{"compound": "ordered ZnTe0.5Se0.5", "space_group": "P-4m2", "method": "ensemble Monte Carlo (on r2SCAN's valleys corrected by HSE06)", "relative decrease in electron velocity between the peak-velocity field and twice that field [%]": 26, "maximum electron drift velocity [10⁷ cm/s]": 1.52, "E-field to attain 90% of max. electron velocity [kV/cm]": 18, "MC-simulated electron mobility μn along the applied field [cm²/Vs]": 940, "field Ep at the maximum of the electron velocity-field characteristic [kV/cm]": 24, "average electron energy at 100 kV/cm [eV]": 0.964}